When In$_{7}$N$_{2}$P$_{4}$As in R3m is calculated with AM05 (remark: doubtful: it includes the strain energy of another functional's geometry), the formation energy per atom is 0.0 eV per atom.

We ran HSE on MgAu6Zn5 in Immm and found that its DOS within ~0.4 eV of E$_{F}$ is 0.198 states/eV per atom.

We ran AM05 on Mo3WN4 in P-6m2 (+1.6% uniaxial strain along [11-20]) and found that its DOS within ~0.2 eV of E$_{F}$ is 0.530 states/eV per atom.

When CsTm2Cu3Se5 in Cmcm is calculated with r²SCAN (remark: 4f levels left out), the band-gap shift per unit pressure is -41.7 meV/GPa, the computed band gap volume deformation potential is 2.17 eV, the computed dE_g^dir/d ln V is 0.21 eV and the inverse volume compressibility is 51.9 GPa.

When ordered AgAlTe$_{0.5}$Se$_{1.5}$ in C2 is calculated with r²SCAN, the formation energy per atom is -0.7 eV per atom.

We ran r²SCAN on Y2Al in I4/mmm and found that its optical reflectivity R at 450 nm is 48 %, its optical reflectivity R at 550 nm is 52 %, its optical reflectivity R at 633 nm is 55 % and its optical reflectivity R at 650 nm is 55 %.

We ran LDA on Hf$_{3}$WS$_{8}$ in P-6m2 (remark: doubtful: it includes the strain energy of another functional's geometry) and found that its formation energy per atom is -1.3 eV per atom.

When Ca2ZnSnN in P4/mmm is calculated with TM, the DOS within ~0.2 eV of E$_{F}$ is 0.358 states/eV per atom.

When Eu$_{2}$PI in R-3m is calculated with r2SCAN+rVV10, the density of states at the Fermi energy is 0.41 per eV per atom.

We ran r²SCAN on Zr6RhSn2 in P-62m and found that its unscreened Drude plasma energy is 3.75 eV, its minimum unscreened plasma energy over polarizations is 2.31 eV, its lowest bulk plasmon energy is 16.58 eV, its −ε′/ε″ (633 nm) is 0.04, its α$_{s}$ (opaque sample) is 44 % and its light transmittance τ$_{v}$ of a 10 nm layer is 27 %.

We ran r2SCAN with HSE06 band edges on $\mathrm{Mg_{Ga}}$ in GaLiK$_{2}$F$_{6}$ in Fm-3m (in the growth that favours it most) (remark: further charges may be stable) and found that its charge-state -1 formation energy (E$_{F}$ at the VB maximum) is 3.00 eV.

We ran HSE06+BSE on Al$_{3}$Sc$_{2}$BN$_{6}$ in R3 (+3% biaxial strain in the (0001) plane, other dimensions held) and found that its lowest direct exciton binding energy is 0.642 eV, its lowest bright exciton energy is 3.937 eV and its BSE refractive index at 589 nm is 2.531.